First-principles data

We ran r2SCAN+rVV10 on monoclinic C12H8Cl2N2Pb in C2/c, #15 and found that its number of electrons in occupied 2p states per N atom is 3.5, its centre of gravity of the occupied N 2p states with respect to the top of the valence band is -4.48 eV, its number of electrons in occupied 1s states per H atom is 0.7, its centre of gravity of the occupied H 1s states with respect to the top of the valence band is -5.89 eV, its number of electrons in occupied 6s states per Pb atom is 1.9 and its centre of gravity of the occupied Pb 6s states with respect to the top of the valence band is -5.53 eV. When triclinic C15H12N4O2 in P-1, #2 is calculated with r2SCAN+rVV10, the number of electrons in occupied 2p states per C atom is 2.7, the centre of gravity of the occupied C 2p states with respect to the top of the valence band is -5.26 eV, the number of electrons in occupied 1s states per H atom is 0.6, the centre of gravity of the occupied H 1s states with respect to the top of the valence band is -6.61 eV, the number of electrons in occupied 2p states per O atom is 4.9 and the centre of gravity of the occupied O 2p states with respect to the top of the valence band is -4.11 eV. When tetragonal Bi4AuRh3Sr2 in P-4m2, #115 is calculated with r2SCAN+rVV10, the number of electrons in occupied 4d states per Rh atom is 8.6, the occupied Rh 4d band center relative to the Fermi level is -2.05 eV, the number of electrons in occupied 5d states per Au atom is 9.7, the occupied Au 5d band center relative to the Fermi level is -5.03 eV, the number of electrons in occupied 6s states per Bi atom is 1.8 and the occupied Bi 6s band center relative to the Fermi level is -11.43 eV. When orthorhombic Rb2BO3H in Pnma, #62 is calculated with DFT-r2SCAN, the number of electrons in occupied 2p states per O atom is 5.1 and the centre of gravity of the occupied O 2p states with respect to the top of the valence band is -2.43 eV. When trigonal MoW2S6 in P3m1, #156 is calculated with r2SCAN+rVV10, the number of electrons in occupied 5d states per W atom is 4.9, the number of electrons in occupied 4d states per Mo atom is 5.1, the centre of gravity of the occupied Mo 4d states with respect to the top of the valence band is -3.77 eV, the number of electrons in occupied 3p states per S atom is 4.3 and the centre of gravity of the occupied S 3p states with respect to the top of the valence band is -4.08 eV. We ran DFT-r2SCAN on Ta2Hg2O7 pyrochlore and found that its number of electrons in occupied 5d states per Hg atom is 9.9, its centre of gravity of the occupied Hg 5d states with respect to the top of the valence band is -4.57 eV, its number of electrons in occupied 5d states per Ta atom is 2.3, its centre of gravity of the occupied Ta 5d states with respect to the top of the valence band is -3.66 eV, its number of electrons in occupied 2p states per O atom is 5.0 and its centre of gravity of the occupied O 2p states with respect to the top of the valence band is -2.23 eV. We ran r2SCAN+rVV10 on monoclinic SnLa2Te in C2/c, #15 and found that its number of electrons in occupied 5d states per La atom is 2.0, its occupied La 5d band center relative to the Fermi level is -2.00 eV, its number of electrons in occupied 4f states per La atom is 0.1, its occupied La 4f band center relative to the Fermi level is -1.36 eV, its number of electrons in occupied 5s states per Sn atom is 1.4 and its occupied Sn 5s band center relative to the Fermi level is -6.44 eV. When tetragonal InCu2Ho2 in P4/mbm, #127 is calculated with DFT-r2SCAN, the number of electrons in occupied 5p states per In atom is 2.5 and the occupied In 5p band center relative to the Fermi level is -2.20 eV. We ran r2SCAN+U on monoclinic Co6Ba4F19 in C2, #5 and found that its number of electrons in occupied 5p states per Ba atom is 6.0, its centre of gravity of the occupied Ba 5p states with respect to the top of the valence band is -13.15 eV, its number of electrons in occupied 3d states per Co atom is 7.3, its centre of gravity of the occupied Co 3d states with respect to the top of the valence band is -4.05 eV, its number of electrons in occupied 2p states per F atom is 5.7 and its centre of gravity of the occupied F 2p states with respect to the top of the valence band is -6.27 eV. When tetragonal CoBa3N2F in P4/mmm, #123 is calculated with DFT-r2SCAN, the number of electrons in occupied 2p states per F atom is 5.7 and the occupied F 2p band center relative to the Fermi level is -7.72 eV. We ran r2SCAN+rVV10 on rhombohedral AcHBrCl in R3m, #160 and found that its number of electrons in occupied 6d states per Ac atom is 1.7, its number of electrons in occupied 5f states per Ac atom is 0.4, its centre of gravity of the occupied Ac 5f states with respect to the top of the valence band is -1.01 eV, its number of electrons in occupied 1s states per H atom is 1.1, its centre of gravity of the occupied H 1s states with respect to the top of the valence band is -0.56 eV and its number of electrons in occupied 4p states per Br atom is 5.3. We ran r2SCAN+U on Mn(SO2)2(AsF6)2 in Fdd2 and found that its number of electrons in occupied 3d states per Mn atom is 5.1, its centre of gravity of the occupied Mn 3d states with respect to the top of the valence band is -1.60 eV, its number of electrons in occupied 4s states per As atom is 0.6, its centre of gravity of the occupied As 4s states with respect to the top of the valence band is -10.37 eV, its number of electrons in occupied 4p states per As atom is 0.9 and its centre of gravity of the occupied As 4p states with respect to the top of the valence band is -6.56 eV. When monoclinic Ca2BaF6 in C2/m, #12 is calculated with DFT-r2SCAN, the number of electrons in occupied 5p states per Ba atom is 5.9, the centre of gravity of the occupied Ba 5p states with respect to the top of the valence band is -8.14 eV, the number of electrons in occupied 2p states per F atom is 5.8 and the centre of gravity of the occupied F 2p states with respect to the top of the valence band is -0.95 eV. We ran r2SCAN+rVV10 on Sr2LaYSe4 in P2/m and found that its number of electrons in occupied 5d states per La atom is 2.2, its number of electrons in occupied 4f states per La atom is 0.2, its occupied La 4f band center relative to the Fermi level is -2.94 eV, its number of electrons in occupied 4d states per Y atom is 2.0, its number of electrons in occupied 4p states per Se atom is 4.9 and its occupied Se 4p band center relative to the Fermi level is -4.48 eV. When Mo5Ge3C in P63/mcm is calculated with DFT-r2SCAN, the number of electrons in occupied 2p states per C atom is 3.1 and the occupied C 2p band center relative to the Fermi level is -5.41 eV. We ran DFT-r2SCAN on monoclinic In6Pt3Ca in P2_1/m, #11 and found that its number of electrons in occupied 5d states per Pt atom is 9.1, its occupied Pt 5d band center relative to the Fermi level is -3.45 eV, its number of electrons in occupied 5s states per In atom is 1.2, its occupied In 5s band center relative to the Fermi level is -5.75 eV, its number of electrons in occupied 5p states per In atom is 2.0 and its occupied In 5p band center relative to the Fermi level is -3.49 eV. We ran DFT-r2SCAN on monoclinic Al2Ag2Cu3 in C2/m, #12 and found that its number of electrons in occupied 3d states per Cu atom is 9.8, its occupied Cu 3d band center relative to the Fermi level is -3.41 eV, its number of electrons in occupied 4d states per Ag atom is 9.8, its occupied Ag 4d band center relative to the Fermi level is -5.62 eV, its number of electrons in occupied 3p states per Al atom is 2.7 and its occupied Al 3p band center relative to the Fermi level is -3.95 eV. When rhombohedral GaLuSe2 in R-3m, #166 is calculated with r2SCAN+rVV10, the number of electrons in occupied 4p states per Se atom is 4.6 and the centre of gravity of the occupied Se 4p states with respect to the top of the valence band is -3.80 eV. When tetragonal Ac5RbSe8 in I-4, #82 is calculated with r2SCAN+rVV10, the number of electrons in occupied 4p states per Rb atom is 6.0, the centre of gravity of the occupied Rb 4p states with respect to the top of the valence band is -9.81 eV, the number of electrons in occupied 6d states per Ac atom is 1.8, the number of electrons in occupied 5f states per Ac atom is 0.5, the centre of gravity of the occupied Ac 5f states with respect to the top of the valence band is -2.57 eV and the number of electrons in occupied 4p states per Se atom is 4.6. We ran DFT-r2SCAN on SrCaAu3 in Cmcm and found that its number of electrons in occupied 5d states per Au atom is 9.8 and its occupied Au 5d band center relative to the Fermi level is -4.56 eV. We ran r2SCAN+U on tetragonal AlMnO4 in I4_1md, #109 and found that its number of electrons in occupied 3d states per Mn atom is 4.7, its occupied Mn 3d band center relative to the Fermi level is -4.30 eV, its number of electrons in occupied 3p states per Al atom is 0.6, its occupied Al 3p band center relative to the Fermi level is -4.36 eV, its number of electrons in occupied 2p states per O atom is 4.9 and its occupied O 2p band center relative to the Fermi level is -3.10 eV. When orthorhombic In3Sc2Y3 in Immm, #71 is calculated with DFT-r2SCAN, the number of electrons in occupied 5p states per In atom is 2.4 and the occupied In 5p band center relative to the Fermi level is -1.96 eV. We ran DFT-r2SCAN on tetragonal ordered Pd3Sn0.75Ge0.25 in P4/mmm, #123 and found that its number of electrons in occupied 4d states per Pd atom is 9.3, its occupied Pd 4d band center relative to the Fermi level is -2.69 eV, its number of electrons in occupied 5s states per Sn atom is 1.4, its occupied Sn 5s band center relative to the Fermi level is -7.43 eV, its number of electrons in occupied 5p states per Sn atom is 2.4 and its occupied Sn 5p band center relative to the Fermi level is -4.19 eV. When tetragonal Au3CoSc4 in P4/mmm, #123 is calculated with DFT-r2SCAN, the number of electrons in occupied 3d states per Sc atom is 1.9, the occupied Sc 3d band center relative to the Fermi level is -2.24 eV, the number of electrons in occupied 3d states per Co atom is 7.8, the occupied Co 3d band center relative to the Fermi level is -2.07 eV, the number of electrons in occupied 5d states per Au atom is 9.6 and the occupied Au 5d band center relative to the Fermi level is -5.26 eV. We ran DFT-r2SCAN on MgPtZn in P-6m2 and found that its number of electrons in occupied 5d states per Pt atom is 9.4, its occupied Pt 5d band center relative to the Fermi level is -3.39 eV, its number of electrons in occupied 3d states per Zn atom is 10 and its occupied Zn 3d band center relative to the Fermi level is -7.50 eV. When monoclinic Sn5Tl4Sb8Se24 in C2/m, #12 is calculated with r2SCAN+rVV10, the number of electrons in occupied 5s states per Sb atom is 1.9, the occupied Sb 5s band center relative to the Fermi level is -8.55 eV, the number of electrons in occupied 5p states per Sb atom is 2.5, the number of electrons in occupied 4p states per Se atom is 4.5 and the occupied Se 4p band center relative to the Fermi level is -2.86 eV. When tetragonal Ga4InAu3La2 in P-4m2, #115 is calculated with DFT-r2SCAN, the number of electrons in occupied 5s states per In atom is 1.0, the occupied In 5s band center relative to the Fermi level is -6.29 eV, the number of electrons in occupied 5p states per In atom is 2.1, the occupied In 5p band center relative to the Fermi level is -3.66 eV, the number of electrons in occupied 4s states per Ga atom is 1.2 and the occupied Ga 4s band center relative to the Fermi level is -6.58 eV. When Ca2Ni4SnAs3 in P-4m2 is calculated with DFT-r2SCAN, the number of electrons in occupied 3d states per Ni atom is 9.0, the occupied Ni 3d band center relative to the Fermi level is -1.94 eV, the number of electrons in occupied 5s states per Sn atom is 1.5, the occupied Sn 5s band center relative to the Fermi level is -7.86 eV, the number of electrons in occupied 5p states per Sn atom is 3.0 and the number of electrons in occupied 4s states per As atom is 1.7. We ran DFT-r2SCAN on tetragonal IrMoHf2 in P4/mmm, #123 and found that its number of electrons in occupied 5d states per Hf atom is 3.0, its occupied Hf 5d band center relative to the Fermi level is -2.41 eV, its number of electrons in occupied 4d states per Mo atom is 5.5, its occupied Mo 4d band center relative to the Fermi level is -1.52 eV, its number of electrons in occupied 5d states per Ir atom is 7.9 and its occupied Ir 5d band center relative to the Fermi level is -3.36 eV. We ran DFT-r2SCAN on hexagonal Sc3Ca in P-6m2, #187 and found that its number of electrons in occupied 3d states per Sc atom is 1.9 and its occupied Sc 3d band center relative to the Fermi level is -0.70 eV. When tetragonal In4Mg4Sr in P4_2/nmc, #137 is calculated with DFT-r2SCAN, the number of electrons in occupied 5s states per In atom is 1.5, the occupied In 5s band center relative to the Fermi level is -5.56 eV, the number of electrons in occupied 5p states per In atom is 3.0 and the occupied In 5p band center relative to the Fermi level is -2.29 eV. We ran r2SCAN+rVV10 on NiSc7Br12 in R-3 and found that its number of electrons in occupied 3d states per Ni atom is 8.6, its centre of gravity of the occupied Ni 3d states with respect to the top of the valence band is -2.98 eV, its number of electrons in occupied 3d states per Sc atom is 1.7, its centre of gravity of the occupied Sc 3d states with respect to the top of the valence band is -2.82 eV, its number of electrons in occupied 4p states per Br atom is 5.4 and its centre of gravity of the occupied Br 4p states with respect to the top of the valence band is -5.16 eV.